* PuLi2N2 (P-3m1): r2SCAN ε′(633 nm) 4.7, imaginary dielectric function ε2(633 nm) 4.2
* NiHfAs (P-6m2): r2SCAN ε′(633 nm) 7.4, imaginary dielectric function ε2(633 nm) 14
* Ir2Y7Te2 (Imm2): r2SCAN ε′(633 nm) 1.1, imaginary dielectric function ε2(633 nm) 12
* Ag3MgBa2Sb4 (P-4m2): r2SCAN+rVV10 ε′(633 nm) 11, imaginary dielectric function ε2(633 nm) 9.2
* BiIn4Mg (Cmcm): r2SCAN ε′(633 nm) -32, imaginary dielectric function ε2(633 nm) 24
* NiCo (I41/amd): r2SCAN ε′(633 nm) -8.7, imaginary dielectric function ε2(633 nm) 24
* MgCaSi2 (Pnma): r2SCAN ε′(633 nm) 8.2, imaginary dielectric function ε2(633 nm) 12
* Ru2NbY (Fm-3m): r2SCAN ε′(633 nm) 0.99, imaginary dielectric function ε2(633 nm) 23
* Ag2Ba (P6/mmm): r2SCAN ε′(633 nm) -7.7, imaginary dielectric function ε2(633 nm) 12
* AuSrBaGe3 (Fmmm): r2SCAN ε′(633 nm) 6.7, imaginary dielectric function ε2(633 nm) 17
* InIrMg (P42/mmc): r2SCAN ε′(633 nm) -2.8, imaginary dielectric function ε2(633 nm) 5.5
* IrRu2Sc3 (P4/mmm): r2SCAN ε′(633 nm) 0.96, imaginary dielectric function ε2(633 nm) 9.9
* SnRh2La2 (P4/mbm): r2SCAN ε′(633 nm) -3.0, imaginary dielectric function ε2(633 nm) 17
* AuCu2Ni (I-4m2): r2SCAN ε′(633 nm) -7.7, imaginary dielectric function ε2(633 nm) 21
* Cu6ScSi2 (P4/mmm): r2SCAN ε′(633 nm) -7.1, imaginary dielectric function ε2(633 nm) 11
* Ca3HfPd4 (P4/mmm): r2SCAN ε′(633 nm) -9.9, imaginary dielectric function ε2(633 nm) 8.4
* ScRuAl3 (Pm-3m): r2SCAN ε′(633 nm) 1.8, imaginary dielectric function ε2(633 nm) 22
* CoHoC2 (Amm2): r2SCAN ε′(633 nm) 5.0, imaginary dielectric function ε2(633 nm) 13
* TaZrAs (Pnma): r2SCAN ε′(633 nm) 3.8, imaginary dielectric function ε2(633 nm) 23
* IrWB4 (P-6m2): r2SCAN ε′(633 nm) 8.2, imaginary dielectric function ε2(633 nm) 9.7
* Sn2InLa2 (P4/mbm): r2SCAN ε′(633 nm) 1.8, imaginary dielectric function ε2(633 nm) 23
* Y3Ga3Ge2 (Cmcm): r2SCAN ε′(633 nm) 4.9, imaginary dielectric function ε2(633 nm) 21
* Pa3Fr4O10 (I4/mmm): r2SCAN ε′(633 nm) 3.4, imaginary dielectric function ε2(633 nm) 0.54
* AlNi5Fe2 (I4/mmm): r2SCAN ε′(633 nm) -6.5, imaginary dielectric function ε2(633 nm) 25
* NbTi5C5 (C2/m): r2SCAN ε′(633 nm) 1.5, imaginary dielectric function ε2(633 nm) 17
* GaCrTaC (P63mc): r2SCAN ε′(633 nm) 7.3, imaginary dielectric function ε2(633 nm) 20
* RhMo2Nb3 (P4/mmm): r2SCAN ε′(633 nm) -14, imaginary dielectric function ε2(633 nm) 44
* YCu2Sb2O4Se2 (I4/mmm): r2SCAN+rVV10 ε′(633 nm) 8.2, imaginary dielectric function ε2(633 nm) 4.0
* YTiB4 (P6/mmm): r2SCAN ε′(633 nm) 6.8, imaginary dielectric function ε2(633 nm) 14
* ZnSc2B6 (Pbam): r2SCAN ε′(633 nm) 3.3, imaginary dielectric function ε2(633 nm) 11
* CuMgCaGe2 (I-4m2): r2SCAN ε′(633 nm) 3.6, imaginary dielectric function ε2(633 nm) 18
* CuY2B2 (Cmmm): r2SCAN ε′(633 nm) 1.4, imaginary dielectric function ε2(633 nm) 7.3